First-principles data

crystal  symmetry  functional  result
AlCu  P-6m2  PBEsol  conventional cell volume (2 atoms) 26.68 Å³
IrPd7  Fm-3m  optB86b-vdW  conventional cell volume (Z = 4) 472.4 Å³
CdSeSnTe  P4/mmm  PBE  conventional cell volume (Z = 1) 115.0 Å³
Ba4Cr2NbS9  P321  r²SCAN  conventional cell volume (48 atoms) 1164 Å³; volume per atom 24.24 Å³
EuPtSn  Pnma  r²SCAN  conventional cell volume (Z = 4) 280.1 Å³
Be4P6S18  C2/m  r2SCAN+rVV10  conventional cell volume 1153 Å³; number of formula units Z 2
ordered BiTa0.5Nb0.5O4  P2  HSE06  conventional cell volume 158.8 Å³; number of atoms in the cell 12; volume per atom 13.24 Å³
MgSc5Zn6  Immm  r²SCAN  conventional cell volume 437.3 Å³; number of atoms in the cell 24
Ag2AsBaGe  I4mm  r2SCAN+rVV10  conventional cell volume 228.0 Å³; number of atoms in the cell 10; volume per atom 22.80 Å³
ordered LiTa0.5Nb0.5S3  R3  MACE-MPA-0 (machine-learned potential)  conventional cell volume (hexagonal axes, 30 atoms) 589.1 Å³
Cd3SeSn2Te4  Cm  PBEsol  conventional cell volume (20 atoms) 688.5 Å³
PtTe  P63/mmc  PBE  conventional cell volume 88.85 Å³; number of formula units Z 2
Fe2GaV3O12  Cmcm  r2SCAN+U  conventional cell volume (72 atoms) 848.2 Å³; volume per atom 11.78 Å³
NaLiMn3Te4  Cm  PBEsol  conventional cell volume (Z = 2) 493.0 Å³
Cs2SSe4TeV2  P1  r²SCAN  conventional cell volume 322.8 Å³; number of formula units Z 1
Sr2ZnCd3Ga2Si2  C2  PET-OMat-S (machine-learned potential)  conventional cell volume 452.6 Å³; number of formula units Z 2
BaF6OSc2  Amm2  r²SCAN  conventional cell volume (Z = 4) 557.6 Å³
PaPd9In2  P4/mmm  r²SCAN  conventional cell volume 198.2 Å³; number of formula units Z 1
Ca2CoGe4Pt3  P-4m2  r²SCAN  conventional cell volume (10 atoms) 182.5 Å³
N5Ti4V  Immm  SevenNet-0 (machine-learned potential)  conventional cell volume 190.3 Å³; number of formula units Z 2
F2Ru3S5  Cmcm  r2SCAN+rVV10  conventional cell volume (Z = 4) 624.0 Å³; volume per atom 15.60 Å³
NbCo3Ge2  P4/mmm  SevenNet-0 (machine-learned potential)  conventional cell volume 76.70 Å³; number of atoms in the cell 6
As2Na2Nb2O  I4/mmm  PBEsol  conventional cell volume 261.2 Å³; number of formula units Z 2
TaNbPd2  P4mm  PET-MAD-S 1.6 (machine-learned potential)  conventional cell volume 65.93 Å³; number of atoms in the cell 4; volume per atom 16.48 Å³
NaBiZr2O6  Imm2  r2SCAN+D3(BJ)-ATM  conventional cell volume 267.0 Å³; number of formula units Z 2; volume per atom 13.35 Å³
C2HfTa2  Immm  HSEsol  conventional cell volume 134.2 Å³; number of atoms in the cell 10; volume per atom 13.42 Å³
Sc2Pt  Pnma  PBE  conventional cell volume 247.0 Å³; number of atoms in the cell 12; volume per atom 20.58 Å³
Ag4Hf  I4/mmm  HSE06  conventional cell volume (Z = 2) 184.9 Å³; volume per atom 18.49 Å³
IrMoP  P-62m  PBE  conventional cell volume (Z = 3) 127.4 Å³
Ca4In2O  I41/amd  PBEsol  conventional cell volume (28 atoms) 650.3 Å³
Cu3Ti2V  P3m1  PET-OMat-S (machine-learned potential)  conventional cell volume 83.01 Å³; number of formula units Z 1; volume per atom 13.84 Å³
Al2Co4CuNi  Cmmm  PBEsol  conventional cell volume (16 atoms) 177.3 Å³; volume per atom 11.08 Å³